First-principles data

Na2LiSbS4 [P-42m, tetragonal]
functional: PET-OMat-S (machine-learned potential)
min. optical phonon freq. at Γ (imag. as negative): 50.17 cm^-1

MgAlBO4 [Pnma]
functional: r²SCAN+U, scaled to measurement
Mn²⁺ luminescence energy from r2SCAN+U: 1.80 eV

Zr3PbO8 [I-42m, tetragonal]
functional: AK13
one-third of the trace of the high-frequency dielectric tensor: 5.524
directionally averaged long-wavelength refractive index: 2.350
optical birefringence (extraordinary minus ordinary): -0.167

TlInGeF6 [P3m1, trigonal]
functional: r²SCAN shifted to the HSE06 gap
RI at 589 nm (polarization ⊥ c): 1.80
nc(589 nm): 1.78

C4H6MnO5 [Pna2_1, orthorhombic]
functional: r²SCAN+U+rVV10
magnetic moment per atom: 0.00 μB per atom

C32H37BrO5 [P1, triclinic]
functional: r²SCAN+rVV10
average Bader volume per C atom: 9.0 Å³
average Bader volume per H atom: 6.9 Å³
average Bader volume per O atom: 15.2 Å³
average Bader volume per Br atom: 35.1 Å³

MnFe(PO4)2(1 0 0) surface [Pmn2_1, orthorhombic], terminated by 2 O, with MnFeP2O4 beneath
functional: r²SCAN+U
magnetization integrated within the sphere around each topmost Mn atom: 3.27 μB
magnetization integrated within the sphere around each topmost Fe atom: 3.89 μB

BaLaPdS3 [Cmcm, orthorhombic]
functional: r²SCAN+rVV10
average Bader volume per Ba atom: 26.2 Å³
average Bader volume per La atom: 20.3 Å³
average Bader volume per Pd atom: 19.6 Å³
average Bader volume per S atom: 28.0 Å³

Rb3AcU2Te6 [C2/m, monoclinic]
functional: r²SCAN+rVV10
magnitude of ms(U) with SOC: 2.68 μB
total spin magnetic moment with spin-orbit coupling: 5.79 μB per formula unit

Rb3CuO3 [P-1]
functional: r2SCAN
mh* at 4° from [1−10]: 4.3 m_0
mh* at 24° from [11−1]: 9.8 m_0
mh* at 3° from [111]: 22 m_0

BeGeN2 [I-42d, tetragonal], positive charge carriers (holes)
functional: r²SCAN + spin-orbit coupling
S (900 K, doping 1e+18 cm⁻³): 774 μV K⁻¹
S (900 K, doping 1e+19 cm⁻³): 575 μV K⁻¹
S (900 K, doping 1e+20 cm⁻³): 378 μV K⁻¹
S (900 K, doping 1e+21 cm⁻³): 191 μV K⁻¹

FeRh4Ir [Pmmm]
functional: r2SCAN
relative change in magnetic moment per unit volumetric strain, (dM/M)/(dV/V): 1.71
modulus of hydrostatic compression: 265 GPa

ScAlCO [P6_3mc, hexagonal], -1.6% [1-100] uniaxial strain
functional: HSE06+BSE
binding energy of the lowest zero-momentum exciton: 0.342 eV
refractive index n at 589 nm with electron-hole interaction: 3.031

In3PAsSb [Pm, monoclinic], -2.4% [100] uniaxial strain
functional: B1WC
calculated minimum direct band gap: 0.325 eV
median optical transition energy E_med: 3.954 eV

Sr2AlGeP [P2_1/m, monoclinic], V_P defect, growth conditions giving the lowest defect formation energy
functional: r²SCAN+rVV10 with HSE06 band edges
remark: further charges may be stable
formation energy for EF in the middle of the band gap: 0.40 eV

AlB2-type ThNi2
functional: r2SCAN
interband part of Im ε(ω) at a photon energy of 0.5 eV: 44
interband part of Im ε(ω) at a photon energy of 0.75 eV: 37
interband part of Im ε(ω) at a photon energy of 1 eV: 31
interband part of Im ε(ω) at a photon energy of 1.25 eV: 34
interband part of Im ε(ω) at a photon energy of 1.5 eV: 39
interband part of Im ε(ω) at a photon energy of 2 eV: 26

KYGeSe3 [P2_1/m, monoclinic]
functional: r²SCAN+rVV10
E_hull: 34 meV atom⁻¹
E_coh per atom: 4.32 eV atom⁻¹
ρ: 4.17 g/cm3

Sr2AlWO6 [I4/mmm, tetragonal]
functional: HSE06
maximum magnitude of the atomic-sphere moment μ(W): 0.40 μB

C10H9CuN3O6PV [P-1, triclinic]
functional: r²SCAN+rVV10
electron effective mass: 18.00 m_0

Sr5As4 [Cmce, orthorhombic]
functional: r²SCAN + spin-orbit coupling
remark: The undoped crystal's own electrons and holes change the coefficient by 10 μV/K or more up to 10¹⁸ per cm³ at 600 K and up to 10¹⁹ at 900 K, and the second set's often at heavier doping and lower temperature too. Those values hang on the gap, and on giving electrons and holes the same relaxation time. r2SCAN usually makes a gap too narrow. HSE06 gives these bands a gap of 1.03 eV
intrinsic Seebeck coefficient along the a axis at 600 K: -633 μV K⁻¹
intrinsic Seebeck coefficient along the a axis at 900 K: -222 μV K⁻¹
intrinsic Seebeck coefficient along the b axis at 600 K: -41 μV K⁻¹
intrinsic Seebeck coefficient along the b axis at 900 K: -73 μV K⁻¹
Seebeck tensor component Scc at 600 K without doping: 79 μV K⁻¹
Seebeck tensor component Scc at 900 K without doping: 28 μV K⁻¹

H2CoO2, two-dimensional structure, collinear up-up-down state
functional: rev-vdW-DF2+SOC
calculated energy gap: 0.00 eV

ordered ZnGeAs1.5P0.5 [C2, monoclinic]
functional: r2SCAN
magnetic moment per atom: 0.00 μB per atom

theta-iron carbide
functional: RPBE
ΔHf: 0.09 eV atom⁻¹
observed: formation enthalpy 25.1 kJ/mol (298 K)

barium hafnium sulfide [Pnma, orthorhombic], for T = 300 K
functional: r2SCAN
lattice thermal conductivity: 1.8 W/mK
lattice thermal conductivity without isotope scattering: 1.8 W/mK
lattice thermal conductivity of a polycrystal with 100 nm grains: 1.5 W/mK
lattice heat diffusivity: 1.2 mm²/s
constant-volume volumetric heat capacity ρc_v: 1.57 MJ/(m³ K)
heat-capacity-weighted anharmonic phonon linewidth as a percentage of frequency: 3.9

La2(CN2)NCl [Cmmm, orthorhombic]
functional: r2SCAN
bulk modulus: 78 GPa

Cs2B12Br12 [R-3, rhombohedral]
functional: r²SCAN + spin-orbit coupling
spin-splitting energy ΔE (VB): 0.00 meV
linear-in-k valence-band spin-splitting parameter: 0.00 eV Å
conduction-band spin splitting: 0.00 meV
CB spin-splitting coefficient α: 0.00 eV Å

MgPb3SnSe5 [R3m, rhombohedral]
functional: MACE-MPA-0 (machine-learned potential)
ΔHf: -0.65 eV atom⁻¹

ordered GeSe0.875S0.125 [P-1, triclinic], F_Se defect, Wyckoff 2i, at 0.03 0.52 0.15 in direct coordinates
functional: r²SCAN+rVV10 with HSE06 band edges
zero-phonon transition energy for electron capture by the q = 0 defect: 0.78 eV
relaxation energy E_rel (electron capture, initial charge 0): 0.17 eV
average phonon energy ⟨ħω⟩ for electron trapping at a defect of charge 0: 23 meV
HR factor S, lower limit (e⁻ capture, charge state 0): 7.5
classical barrier for nonradiative electron capture in the 0 charge state: 0.52 eV
free-to-bound emission peak (radiative electron capture, initial q = 0): 0.60 eV

amorphous (SnO2)0.778(In2O3)0.111(ZnO)0.111
functional: r²SCAN+rVV10
remark: a learned potential made the glass
average Born effective charge of In: 3.38 e
average Born effective charge of O: -2.08 e
average Born effective charge of Sn: 4.08 e
average Born effective charge of Zn: 2.22 e

Tl2CuAsO4 [P21], interstitial H
functional: the study of a defect in HSE06 (on r²SCAN's structures)
HSE06 acceptor ionisation energy of the defect, measured from the top of the valence band: 2.45 eV
HSE06 trap depth of the deepest defect level, relative to the nearest band edge: 0.42 eV
EC − ED of interstitial hydrogen (HSE06): 0.42 eV

La3Al2 [Immm, orthorhombic]
functional: r2SCAN
L* (CIELAB colour): 82
a* value: -2
colour coordinate b*: 1
chroma (C*ab): 2

Pm-3m Ca3SnO(100) on Fm-3m HoN(100)
functional: r²SCAN+rVV10 with HSE06 band edges
remark: 4f levels left out
ΔEv (Ca3SnO relative to HoN): 1.71 eV
ΔEc (Ca3SnO relative to HoN): 1.12 eV